Cu₂Zn₃ intermetallic [Imma] | r2SCAN meta-GGA | electronic DOS at the Fermi energy: 0.24 per eV per atom
La₄MgAg₅ intermetallic [P4/mmm] | r2SCAN meta-GGA | number of 5d electrons per lanthanum atom in filled states: 2.3 | normalized first moment of the occupied La 5d projected density of states about E_F: -1.74 eV | number of 4f electrons per lanthanum atom in filled states: 0.1 | normalized first moment of the occupied La 4f projected density of states about E_F: -1.53 eV | number of 4d electrons per silver atom in filled states: 9.8 | normalized first moment of the occupied Ag 4d projected density of states about E_F: -5.10 eV
RbBi₃S₅ (rubidium bismuth sulfide) [Pnma] | r2SCAN+rVV10 | Bader partial charge averaged over Rb sites: 0.83 e | Bader partial charge averaged over Bi sites: 1.35 e | Bader partial charge averaged over S sites: -0.98 e
Li4BiNiO6 [C2] | r2SCAN+U | number of 6s electrons per bismuth atom in filled states: 1.0 | mean energy of the filled bismuth 6s states measured from the valence band edge: -9.25 eV | number of 6p electrons per bismuth atom in filled states: 1.1 | mean energy of the filled bismuth 6p states measured from the valence band edge: -4.70 eV | number of 3d electrons per nickel atom in filled states: 8.1 | mean energy of the filled nickel 3d states measured from the valence band edge: -3.46 eV
BaCaLa₂O₅ (barium calcium lanthanum oxide) [Immm] | r2SCAN meta-GGA (remark: doubtful) | hole effective mass m_h* harmonically averaged over directions: 1.013 m0
ScHfWO₆ (scandium hafnium tungsten oxide) [P4₂nm] | r2SCAN+U and HSE06 (remark: signs depend on the cell's orientation) | d15: -1.5 pC/N | d31: -0.7 pC/N | d33: 0.2 pC/N
Pd₂AuBi₂ intermetallic [C2/m] | r2SCAN meta-GGA | abs. cross section per particle volume (small sphere in water, 400–700 nm): 13 μm²/μm³ | abs. cross section per particle volume (small sphere in water, 700–1350 nm): 4.2 μm²/μm³
knorringite (Mg₃Cr₂Si₃O₁₂) | r2SCAN+U and HSE06 | frequency of the strongest IR mode: 841 1/cm | maximum IR mode intensity: 4403 km/mol | total infrared absorption intensity: 15945 km/mol | highest infrared-active longitudinal optical mode frequency: 1030 1/cm
CaBi₂HfO₆ (calcium bismuth hafnium oxide) [R3], Li substitutional on Ca, under the most favorable growth conditions for the defect | r2SCAN with HSE06 band edges (remark: further charges may be stable) | E_form (E_F at midgap): -0.23 eV
Cd₂SnSiP₄ [I4̄], biaxial ε_∥ = -2.4%, (110) plane | r2SCAN meta-GGA | lattice constant c: 10.79 Å | density ρ: 4.542 g/cc | average nearest-neighbor distance ⟨d_NN⟩: 2.344 Å | shortest Sn–neighbor distance in the first coordination shell: 2.488 Å | distance from Sn to its farthest first-shell neighbor: 2.506 Å | ε_⊥ (normal to the (110) plane): 1.933 %
Ba₃ZnNb₂O₉ (barium zinc niobium oxide) [P3̄m1], Li substitutional on Zn, under the most favorable growth conditions for the defect | r2SCAN with HSE06 band edges | E_f(q = -1, E_F = E_VBM): 1.91 eV
CaLa₂Se₄ (calcium lanthanum selenide) [P2/m] | r2SCAN+rVV10 | bulk modulus: 41 GPa
ScSbF₈ [C2/m] | DD-r2SCANH with spin-orbit coupling | computed energy gap: 11.82 eV
(VO)₂(PO₄)₂·H₂O [P1̄] | r2SCAN+U+rVV10 | volume per atom: 12.3 A^3/atom
cubic TiAl₃ | OFR2 | volume per atom: 15.3 A^3/atom
TlFe2AuI8 [C2/m] | r2SCAN+U+rVV10 | formation enthalpy: -0.23 eV per atom
WSnPtS₆ (tungsten tin platinum sulfide) [P3m1], using the VSnPtS₆ cell parameters | rev-vdW-DF2 | electronic density of states near the Fermi level (within about 0.2 eV): 0.194 states/eV per atom
NaBa₃IrO₆ (sodium barium iridium oxide) [R3̄c] | r2SCAN meta-GGA | in-plane (ab) electron effective mass: 8.4 m0 | m_e*[001]: 5.9 m0
SrPd₃Si (strontium palladium silicide) [Imma] | r2SCAN meta-GGA | shortest Pd–Si distance: 2.40 Å | shortest Sr–Pd distance: 3.09 Å
IrCuAl₂ intermetallic [Fm3̄m] | DFT (PBEsol) | volume per atom: 13.3 A^3/atom
Pd4Sb [I4/m], (121) surface, ending in Pd4Sb over Pd4Sb | r2SCAN meta-GGA | E_surf: 1.15 J/m2
ZrVAs₂ (zirconium vanadium arsenide) [P6₃mc] | r2SCAN+D3(BJ) (remark: not the ground state) | volume per atom: 18.6 A^3/atom
YRhSb [Pnma] | r2SCAN meta-GGA | CIELAB lightness L*: 70 | a*: 1 | CIELAB b*: 0.00 | chroma C*: 1
Mg4Ag3In [P4/mmm] | PET-OMAD-S (machine-learned potential) | volume per atom: 18.7 A^3/atom